DFT results

[r2SCAN+rVV10] KLuS2(10-14)/Cu2ZnSiS4(010) interface: separation work = 0.449 J m-2, shortest nearest-neighbor distance across the interface = 2.19 angstrom, interfacial dipole energy = -0.494 eV
[r2SCAN+rVV10] I4/mmm Ba2ZrS4(110) on R-3m KTbS2(0001): separation work = 0.23 J m-2, shortest nearest-neighbor distance across the interface = 3.34 angstrom, interfacial dipole energy = 2.30 eV
[r2SCAN+rVV10] TiRe(100)/CoO(100) interface (remark: this method failed a lab check: work of separation): separation work = 4.91 J m-2
[r2SCAN+rVV10] MgCu2(100)/V3S(110) interface: separation work = 2.59 J m-2, shortest nearest-neighbor distance across the interface = 2.36 angstrom, work function difference (film minus the substrate) = 0.76 eV